DFT results

rhombohedral InSe (indium selenide) (space group R3m, No. 160)
functional: HSE06+D3
unit cell volume (hexagonal axes, Z = 6): 337.4 Å³
volume per atom: 28.12 Å³